Within self-consistent phonons (a learned potential corrected by r2SCAN+rVV10, on DFT's structure as the potential relaxed it when warm), AgBiSn3Te5 (R3m) (temperature: 600) is found to have a vibrational entropy at 600 K by SCPH in a potential corrected to r2SCAN of 681 J/(mol K) and a temperature from which it is stable by SCPH in a potential corrected to r2SCAN of 0.0 K.
Within self-consistent phonons (a learned potential corrected by r2SCAN, on DFT's structure as the potential relaxed it when warm), trigonal NaCd2SbTe (No. 156) (temperature: 600) is found to have a vibrational entropy at 600 K by SCPH in a potential corrected to r2SCAN of 326.5 J/(mol K) and a temperature from which it is stable by SCPH in a potential corrected to r2SCAN of 0.0 K.